First-principles data

Within GGA-PBEsol, SnGeTe3S (P1) is found to have a unit cell volume of 189.4 Å³ and a number of atoms in the cell of 6. Within r²SCAN, GdSeO3Cl (Pnma) is found to have a unit cell volume of 460.4 Å³ and a number of atoms in the cell of 24.